Calculated properties

Calculations on monoclinic Ag3MnCl2F6 (C2/m) with r²SCAN+U yield an absolute value of eQV_zz/h at the chlorine nucleus of 28.3 MHz and a highest nuclear quadrupole resonance frequency of chlorine of 14.4 MHz. Calculations on tetragonal Ti4GeSb2 (I4/mcm) with DFT-r2SCAN yield a fractional change in magnetic moment per fractional change in volume of 5.88 and an incompressibility K of 91.0 GPa.